Calculated properties

| compound | symmetry | case | theory | remark | result |
|---|---|---|---|---|---|
| Ta4RhCo | P4/mcc | Fe atom occupying a Co lattice site (Fe_Co), 1 in 4 | HSE06 | - | substitution energy 1.05 eV |
| Sr3La3ScTe8 | R-3m | - | r2SCAN+rVV10 | - | field gradient Vzz (Sr) -1.08 ×10²¹ V/m²; field gradient's asymmetry (Sr) 0.52; quadrupole coupling size (Sr) 7.99 MHz; highest NQR line (Sr) 1.30 MHz; field gradient Vzz (La) -1.76 ×10²¹ V/m²; field gradient's asymmetry (La) 0.27 |
| CrIr4Ga3 | P4/mmm | - | r2SCAN | - | electrons per atom (filled shells, Cr 3d) 4.9; band centre from the Fermi level (filled shells, Cr 3d) -2.42 eV; electrons per atom (filled shells, Ir 5d) 8.1; band centre from the Fermi level (filled shells, Ir 5d) -3.62 eV; electrons per atom (filled shells, Ga 4s) 1.0; band centre from the Fermi level (filled shells, Ga 4s) -8.61 eV |
| CaIrZnGa | C2/m | - | r2SCAN | metallic, and in good metals electrons carry most of the heat | bulk over shear modulus 2.38; longitudinal sound speed 3.76 km/s; transverse sound speed 1.95 km/s; mean sound speed 2.19 km/s; Debye temperature 244 K; minimum lattice thermal conductivity 0.60 W/(m K) |
| Sc3Mg3PdGe2 | P-62m | - | r2SCAN | - | permittivity at 633 nm (ε1) 3.3; permittivity at 633 nm (ε2) 19 |
| Ta2NbBe9 | R-3m | - | r2SCAN | - | volume 10.4 Å³/atom |
| In2AsP | P-4m2 | O atom occupying an As lattice site (O_As) | r2SCAN+rVV10 with HSE06 band edges | - | transition level above valence band (+1/0) 0.83 eV; transition level below conduction band (+1/0) 0.05 eV |
| α-PbO2-type SnO2 | - | - | PBEsol | - | lowest optical phonon at the zone centre (negative if imaginary) 135.7 cm⁻¹ |
| Pb2ZrF8 | Pnma | - | r2SCAN | has imaginary modes; without LO-TO splitting | top optical phonon 551 cm-1 |
| crystalline AlRe on amorphous HfO2 | - | - | r2SCAN | a learned potential made the glass; this method failed its lab check | effective work function 4.044 eV |
| Au3SnSb2 | Fmmm | - | HISS | - | volume 23.1 Å³/atom |
| Rb2SrCaBr6 | P21/c | - | r2SCAN+rVV10 | - | quadrupole coupling size (Sr) 5.58 MHz; highest NQR line (Sr) 0.928 MHz; field gradient Vzz (Ca) 0.35 ×10²¹ V/m²; field gradient's asymmetry (Ca) 0.36; quadrupole coupling size (Ca) 0.346 MHz; highest NQR line (Ca) 0.073 MHz |
| SrRh3Zn2 | P6/mmm | - | SevenNet-0 (machine-learned potential) | - | shear modulus (Hill average) 42.52 GPa; Young's modulus (Hill average) 113.6 GPa; elastic constant C11 149.6 GPa; elastic constant C12 73.66 GPa; elastic constant C13 97.59 GPa; elastic constant C33 242.8 GPa |
| CaCu2O4 | I41/a | - | r2SCAN | - | energy above hull 0.0 meV/atom; cohesive energy 4.54 eV/atom; density 5.02 g/cm³ |
| BaThCl6 | P-6 | - | r2SCAN+rVV10 | - | computed band gap 4.04 eV |
| Sr6GaN5 | P63/mcm | electrons | HSE06+SOC | - | Seebeck coefficient at 300 K (doping 1e+18 per cm³) -356 μV/K; Seebeck coefficient at 300 K (doping 1e+19 per cm³) -170 μV/K; Seebeck coefficient at 300 K (doping 1e+20 per cm³) -52 μV/K |
| SrGa12O19 magnetoplumbite | - | neutral Sr vacancy (V_Sr), Sr-rich | r2SCAN | - | defect formation energy 10.52 eV |
| Sb2CrO2Te3 | I4/mmm | on the lattice of Sb2CrO2Se3 | r2SCAN | - | density of states within about 0.2 eV of the Fermi level 0.403 states/eV per atom; spin polarisation near the Fermi level 30.91 %; largest spin moment on one atom 3.063 μB |
| V2Mo3Ru | I41/amd | - | r2SCAN | - | colour CIELAB (L*) 83; colour CIELAB (a*) -1; colour CIELAB (b*) 0.00; colour CIELAB (C*) 1 |
| BaZn2AlSi | I4mm | - | r2SCAN | - | energy of formation -0.30 eV/atom |
| LaNiCu2 | P-1 | - | r2SCAN | - | elastic constant (C45) 0.9 GPa; elastic constant (C46) 2.5 GPa; elastic constant (C56) -0.5 GPa |
| Pb6CdTeO10 | C2221 | - | r2SCAN | - | field gradient Vzz (Cd) -9.99 ×10²¹ V/m²; field gradient's asymmetry (Cd) 0.55; field gradient Vzz (Te) -5.06 ×10²¹ V/m²; field gradient's asymmetry (Te) 0.01 |
| La2MgAg | P4/mmm | - | r2SCAN | metallic, and in good metals electrons carry most of the heat | bulk over shear modulus 2.09; longitudinal sound speed 3.50 km/s; transverse sound speed 1.89 km/s; mean sound speed 2.11 km/s; Debye temperature 203 K; minimum lattice thermal conductivity 0.42 W/(m K) |
| CsAuPSe2S | C2/m | - | r2SCAN+rVV10 | - | elastic constant (C11) 28.1 GPa; elastic constant (C12) 9.7 GPa; elastic constant (C13) 3.0 GPa; elastic constant (C22) 37.4 GPa; elastic constant (C23) 3.7 GPa; elastic constant (C33) 77.7 GPa |